Simulation summary

Within r²SCAN, IrPt4 in I4/m is found to have a real dielectric function ε1(633 nm) of -27 and an ε″(633 nm) of 26. Within r²SCAN, CaMgIn2 in Pnma is found to have a real dielectric function ε1(633 nm) of -10 and an ε″(633 nm) of 35. MgAg6Zn5 in Cmmm was studied in r²SCAN, where its real dielectric function ε1(633 nm) equals -12 and its ε″(633 nm) equals 3.8. CaCu6Sb4 in P-6 was studied in r²SCAN, where its real dielectric function ε1(633 nm) equals -2.0 and its ε″(633 nm) equals 20. Sc4TiCu5 in P4/mmm was studied in r²SCAN, where its real dielectric function ε1(633 nm) equals -2.9 and its ε″(633 nm) equals 8.4. Within r²SCAN, YScCuGa in F-43m is found to have a real dielectric function ε1(633 nm) of -0.58 and an ε″(633 nm) of 16. Within r²SCAN, Sc2Mg2Ni3 in R-3m is found to have a real dielectric function ε1(633 nm) of -6.5 and an ε″(633 nm) of 14. Fe5Pt in P4/mmm was studied in r²SCAN, where its real dielectric function ε1(633 nm) equals -5.6 and its ε″(633 nm) equals 23. Nb2Ru3Zn in Cmmm was studied in r²SCAN, where its real dielectric function ε1(633 nm) equals 23 and its ε″(633 nm) equals 33. Cu15AuAl4 in P4/mmm was studied in r²SCAN, where its real dielectric function ε1(633 nm) equals -13 and its ε″(633 nm) equals 4.4. Within r²SCAN, Sr3Pd3In8 in Immm is found to have a real dielectric function ε1(633 nm) of -4.2 and an ε″(633 nm) of 23. Within r²SCAN, Sr2Pd3Sb2As in Immm is found to have a real dielectric function ε1(633 nm) of 1.5 and an ε″(633 nm) of 11. Within r²SCAN, CaZn5 in Pnma is found to have a real dielectric function ε1(633 nm) of -3.2 and an ε″(633 nm) of 29. Within r²SCAN, LaCo3 in R-3m is found to have a real dielectric function ε1(633 nm) of 5.2 and an ε″(633 nm) of 24. Within r²SCAN, SrLaPd2P2 in P-3m1 is found to have a real dielectric function ε1(633 nm) of 4.2 and an ε″(633 nm) of 8.2. Within r²SCAN, SrInSi in P63/mmc is found to have a real dielectric function ε1(633 nm) of 11 and an ε″(633 nm) of 13.